r2SCAN+U run on BaSr2Mn2Si4O14 (space group No. 5), at a temperature of 300 K finished: lattice thermal conductivity along the a axis = 2.8 W m⁻¹ K⁻¹, κL along b = 3.0 W m⁻¹ K⁻¹, lattice thermal conductivity along [001] = 3.8 W m⁻¹ K⁻¹
MS-PBEl run on TiAuIn2 (space group No. 123) finished: calculated band gap = 0.00 eV
HSE06 run on CaI2·6H2O (space group No. 150) finished: calculated minimum vertical gap between the valence and conduction bands = 4.34 eV, calculated energy gap including spin-orbit interaction = 4.23 eV, calculated minimum vertical band gap in the presence of SOC = 4.23 eV
r2SCAN+rVV10 run on Rb8CmO6 (space group P-1) finished: site-projected magnetic moment of curium = 5.67 μ_B
r²SCAN run on AuGaS2 (space group Pc) finished: mean Bader basin volume V_Bader of Au = 25.1 Å^3, mean Bader basin volume V_Bader of Ga = 13.0 Å^3, mean Bader basin volume V_Bader of S = 25.3 Å^3
r2SCAN+rVV10 run on Lu2PSe (space group R-3m) finished: elastic shear modulus = 65 GPa, Young's modulus (Y) = 159 GPa
r2SCAN+rVV10 run on K2LiScP2 (space group No. 72) finished: conduction-band effective mass along c = 0.93 m_e, electron effective mass along [100] = 2.0 m_e, electron effective mass along b = 12 m_e
r²SCAN run on TlPaTiO5 (space group No. 15) finished: minimum Ti–O interatomic distance = 1.82 Å, minimum Pa–O interatomic distance = 2.13 Å, minimum Tl–O interatomic distance = 2.67 Å
HSE06 run on SrHfO3 (space group Pnma), N on O's site, site 8d at 0.22 0.54 0.72 (remark: further charges may be stable) finished: zero-phonon transition energy for electron capture by the q = 0 defect = 3.66 eV, Franck–Condon relaxation energy on electron trapping by the 0 charge state = 1.20 eV, ⟨ħω⟩ (e⁻ capture, initial q = 0) = 52 meV, lower bound on the electron–phonon coupling strength (Huang–Rhys S) for electron capture at defect charge 0 = 23.1, classical nonradiative multiphonon (NMP) barrier for electron capture in charge state 0 = 1.26 eV, luminescence band maximum for radiative capture of an electron by the defect with charge 0 = 2.46 eV
r2SCAN+rVV10 and r2SCAN run on MgCdSe2 (space group No. 122) finished: strongest infrared line wavenumber = 282 cm-1, absolute infrared intensity of the most intense band = 395 km/mol, IR intensity summed over all modes = 867 km/mol, wavenumber of the highest-lying longitudinal polar phonon = 317 cm-1
MACE-MPA-0 (machine-learned potential) run on CuAsS (space group No. 164), -1.6% biaxial strain parallel to (10-10) finished: lowest Γ-point phonon frequency excluding acoustic modes (imaginary reported as negative) = 44.58 cm-1
r2SCAN+D4 run on Y2SCl2 (0001) surface (space group No. 166) finished: electron work function = 3.71 eV
r2SCAN with HSE06 band edges run on Y3InO6 (space group No. 148), N dopant on an O site (NO), 18f (0.03, 0.21, 0.4) finished: charge-state transition level (2+/0) referenced to the VBM = 1.39 eV, charge-state transition level (2+/0) under the CBM = 3.81 eV, charge-state transition level (0/1-) referenced to the VBM = 2.28 eV, charge-state transition level (0/1-) under the CBM = 2.92 eV
PBEsol run on Ca2LaNi (space group No. 99) (remark: without LO-TO splitting) finished: highest Γ-point phonon frequency = 173 cm-1
r2SCAN+rVV10 with HSE06 band edges run on P63/mmc Hf(10-11) on F-43m AlSb(110) (remark: this method failed a lab check: a barrier's change between two metals on one substrate) finished: φBn = 0.823 eV, φBp = 0.731 eV
r²SCAN run on Na2WO2F4 (space group No. 60) finished: wavenumber of the highest-lying longitudinal polar phonon = 990 cm-1
r²SCAN run on Ba3SrSn2 (space group No. 72) finished: electron effective mass m* = 0.18 m_e
r²SCAN run on RhSnS (space group No. 14) finished: wavenumber of the highest-lying longitudinal polar phonon = 364 cm-1
HSE06 run on C24H16Cu2FeI4N8 (space group No. 2) finished: calculated band gap = 3.14 eV
r²SCAN run on BaCu6P4 (space group No. 139) finished: L* value = 64, CIE 1976 a* coordinate = 41, b* value = 29, colour coordinate C* (CIELAB) = 50
r²SCAN run on BaGeTeO6 (space group P-31c), at 300 K finished: phonon frequency below which 50% of the heat is carried = 70 cm-1, phonon frequency below which 90% of the heat is carried = 272 cm-1
r²SCAN run on lead bromide (110) surface (space group No. 225) finished: surface energy = 0.16 J/m²
r²SCAN run on LaMgCuP2 (space group No. 156), at a temperature of 300 K finished: third-order force as a percentage of the second-order force for classical thermal displacements = 19, percentage contribution of four-phonon processes to the scattering of heat-carrying phonons = 27, percentage of lattice thermal conductivity from wave-like tunnelling = 5
PET-OMat-S (machine-learned potential) run on RbKS5 (space group No. 8) finished: formation energy from the elements = -0.61 eV atom⁻¹